DFT results

Calculations on Zr2InC MAX phase (P63/mmc) with HSE06 with spin–orbit coupling yield an undoped Seebeck coefficient at 300 K in the density-of-states scattering model of -14 uV/K, an undoped Seebeck coefficient at 600 K in the density-of-states scattering model of -18 uV/K and an undoped Seebeck coefficient at 900 K in the density-of-states scattering model of -17 uV/K.
With r²SCAN with spin–orbit coupling, we obtain for Ag2Ga2Te3S (C2) (remark: The undoped crystal's own electrons and holes change the coefficient by 10 μV/K or more up to 10¹⁸ per cm³ at 900 K, and the second set's often at heavier doping and lower temperature too. Those values hang on the gap, and on giving electrons and holes the same relaxation time. r2SCAN usually makes a gap too narrow. HSE06 gives these bands a gap of 1.32 eV) an undoped Seebeck coefficient at 600 K in the density-of-states scattering model of -723 uV/K and an undoped Seebeck coefficient at 900 K in the density-of-states scattering model of -482 uV/K.
With hybrid DFT (HSE06), we obtain for hexagonal GaCdNd (P6̄2m) an undoped Seebeck coefficient at 300 K in the density-of-states scattering model of 1 uV/K, an undoped Seebeck coefficient at 600 K in the density-of-states scattering model of -2 uV/K and an undoped Seebeck coefficient at 900 K in the density-of-states scattering model of -4 uV/K.
Calculations on monoclinic InZnGeAs₃ (Cm) with HSE06 with spin–orbit coupling yield an undoped Seebeck coefficient at 300 K in the density-of-states scattering model of -423 uV/K, an undoped Seebeck coefficient at 600 K in the density-of-states scattering model of -209 uV/K and an undoped Seebeck coefficient at 900 K in the density-of-states scattering model of -144 uV/K.
Calculations on monoclinic CuBiO₂ (C2/m) with r²SCAN with spin–orbit coupling (remark: The undoped crystal's own electrons and holes change the coefficient by 10 μV/K or more up to 10¹⁹ per cm³ at 900 K, and the second set's often at heavier doping and lower temperature too. Those values, of which some even have their sign reversed, hang on the gap, and on giving electrons and holes the same relaxation time. r2SCAN usually makes a gap too narrow. HSE06 gives these bands a gap of 1.86 eV) yield an undoped Seebeck coefficient at 600 K in the density-of-states scattering model of -778 uV/K and an undoped Seebeck coefficient at 900 K in the density-of-states scattering model of -508 uV/K.
With HSE06 with spin–orbit coupling, we obtain for tetragonal RuNiZr₂Sb₂ (I4̄2d) an undoped Seebeck coefficient at 600 K in the density-of-states scattering model of -26 uV/K and an undoped Seebeck coefficient at 900 K in the density-of-states scattering model of -195 uV/K.
With HSE06 with spin–orbit coupling, we obtain for K2AuBi (Cmcm) an undoped Seebeck coefficient at 900 K in the density-of-states scattering model of -678 uV/K.
Calculations on Cu4Mo5O17 (P-1) with HSE06 with spin–orbit coupling (remark: The electrons are so heavy that they may hop rather than move in bands, which the calculation assumes) yield an undoped Seebeck coefficient at 900 K in the density-of-states scattering model of -175 uV/K.
Calculations on rhombohedral SiP (R3̄m) with r²SCAN with spin–orbit coupling (remark: The undoped crystal's own electrons and holes change the coefficient by 10 μV/K or more up to 10¹⁸ per cm³ at 600 K and up to 10¹⁹ at 900 K, and the second set's often at heavier doping and lower temperature too. Those values hang on the gap, and on giving electrons and holes the same relaxation time. r2SCAN usually makes a gap too narrow. HSE06 gives these bands a gap of 1.09 eV) yield an undoped Seebeck coefficient at 600 K in the density-of-states scattering model of 399 uV/K and an undoped Seebeck coefficient at 900 K in the density-of-states scattering model of 300 uV/K.
Calculations on monoclinic VAgOF₄ (P2₁/c) with r²SCAN with spin–orbit coupling (remark: The holes are so heavy that they may hop rather than move in bands, which the calculation assumes) yield an undoped Seebeck coefficient at 900 K in the density-of-states scattering model of 936 uV/K.
With r²SCAN with spin–orbit coupling, we obtain for monoclinic SeS (C2) an undoped Seebeck coefficient at 900 K in the density-of-states scattering model of -292 uV/K.
With HSE06 with spin–orbit coupling, we obtain for orthorhombic LiP₅ (Pna2₁) an undoped Seebeck coefficient at 900 K in the density-of-states scattering model of -557 uV/K.
With r²SCAN with spin–orbit coupling, we obtain for orthorhombic Au₂BaSiS₄ (I222) an undoped Seebeck coefficient at 600 K in the density-of-states scattering model of -539 uV/K and an undoped Seebeck coefficient at 900 K in the density-of-states scattering model of -373 uV/K.
With r²SCAN with spin–orbit coupling, we obtain for monoclinic MgP₄ (P2₁/c) (remark: The undoped crystal's own electrons and holes change the coefficient by 10 μV/K or more up to 10¹⁹ per cm³ at 900 K, and the second set's often at heavier doping and lower temperature too. Those values hang on the gap, and on giving electrons and holes the same relaxation time. r2SCAN usually makes a gap too narrow. HSE06 gives these bands a gap of 1.20 eV) an undoped Seebeck coefficient at 600 K in the density-of-states scattering model of -20 uV/K and an undoped Seebeck coefficient at 900 K in the density-of-states scattering model of -150 uV/K.
With HSE06 with spin–orbit coupling, we obtain for monoclinic CdCu₂GeTe₃S (Cm) an undoped Seebeck coefficient at 600 K in the density-of-states scattering model of -394 uV/K and an undoped Seebeck coefficient at 900 K in the density-of-states scattering model of -300 uV/K.
With HSE06 with spin–orbit coupling, we obtain for MgHg2Te3 (Cmc21) an undoped Seebeck coefficient at 600 K in the density-of-states scattering model of -697 uV/K and an undoped Seebeck coefficient at 900 K in the density-of-states scattering model of -462 uV/K.
Calculations on Pd3Pb2S2 (R-3m) with r²SCAN with spin–orbit coupling (remark: The undoped crystal's own electrons and holes change the coefficient by 10 μV/K or more up to 10²¹ per cm³ at 300 K, up to 10²¹ at 600 K and up to 10²¹ at 900 K, and the second set's often at heavier doping and lower temperature too. Those values, of which some even have their sign reversed, hang on the overlap, and on giving electrons and holes the same relaxation time. r2SCAN can close a real gap) yield an undoped Seebeck coefficient at 300 K in the density-of-states scattering model of -40 uV/K, an undoped Seebeck coefficient at 600 K in the density-of-states scattering model of -85 uV/K and an undoped Seebeck coefficient at 900 K in the density-of-states scattering model of -102 uV/K.
Calculations on rhombohedral Al₈ZrC₇ (R3̄m) with r²SCAN with spin–orbit coupling (remark: The undoped crystal's own electrons and holes change the coefficient by 10 μV/K or more up to 10²⁰ per cm³ at 300 K, up to 10²¹ at 600 K and up to 10²¹ at 900 K, and the second set's often at heavier doping and lower temperature too. Those values, of which some even have their sign reversed, hang on the overlap, and on giving electrons and holes the same relaxation time. r2SCAN can close a real gap. HSE06 gives these bands a gap of 0.30 eV) yield an undoped Seebeck coefficient at 300 K in the density-of-states scattering model of -123 uV/K, an undoped Seebeck coefficient at 600 K in the density-of-states scattering model of -119 uV/K and an undoped Seebeck coefficient at 900 K in the density-of-states scattering model of -114 uV/K.
With HSE06 with spin–orbit coupling, we obtain for β-Bi₂Rh an undoped Seebeck coefficient at 300 K in the density-of-states scattering model of -8 uV/K, an undoped Seebeck coefficient at 600 K in the density-of-states scattering model of -8 uV/K and an undoped Seebeck coefficient at 900 K in the density-of-states scattering model of -6 uV/K.
Calculations on rhombohedral Bi₂S₃ (R3̄m) with HSE06 with spin–orbit coupling yield an undoped Seebeck coefficient at 300 K in the density-of-states scattering model of -858 uV/K, an undoped Seebeck coefficient at 600 K in the density-of-states scattering model of -499 uV/K and an undoped Seebeck coefficient at 900 K in the density-of-states scattering model of -353 uV/K.
Calculations on Au2P3 (C2/m) with HSE06 with spin–orbit coupling yield an undoped Seebeck coefficient at 300 K in the density-of-states scattering model of -78 uV/K, an undoped Seebeck coefficient at 600 K in the density-of-states scattering model of -77 uV/K and an undoped Seebeck coefficient at 900 K in the density-of-states scattering model of -73 uV/K.
Calculations on tetragonal PbSe₂ (I4/mcm) with r²SCAN with spin–orbit coupling (remark: The undoped crystal's own electrons and holes change the coefficient by 10 μV/K or more up to 10²⁰ per cm³ at 300 K, up to 10²⁰ at 600 K and up to 10²⁰ at 900 K, and the second set's often at heavier doping and lower temperature too. Those values, of which some even have their sign reversed, hang on the overlap, and on giving electrons and holes the same relaxation time. r2SCAN can close a real gap. HSE06 gives these bands no gap) yield an undoped Seebeck coefficient at 300 K in the density-of-states scattering model of -55 uV/K, an undoped Seebeck coefficient at 600 K in the density-of-states scattering model of -62 uV/K and an undoped Seebeck coefficient at 900 K in the density-of-states scattering model of -57 uV/K.
Calculations on tetragonal ZnCu₂Sr₂O₂S₂ (I4/mmm) with r²SCAN with spin–orbit coupling yield an undoped Seebeck coefficient at 900 K in the density-of-states scattering model of -690 uV/K.
With r²SCAN with spin–orbit coupling, we obtain for ScNbPt2Sn2 (Pmn21) (remark: The undoped crystal's own electrons and holes change the coefficient by 10 μV/K or more up to 10¹⁸ per cm³ at 600 K and up to 10¹⁹ at 900 K, and the second set's often at heavier doping and lower temperature too. Those values, of which some even have their sign reversed, hang on the gap, and on giving electrons and holes the same relaxation time. HSE06 gives these bands a gap of 0.88 eV) an undoped Seebeck coefficient at 300 K in the density-of-states scattering model of -238 uV/K, an undoped Seebeck coefficient at 600 K in the density-of-states scattering model of -30 uV/K and an undoped Seebeck coefficient at 900 K in the density-of-states scattering model of 17 uV/K.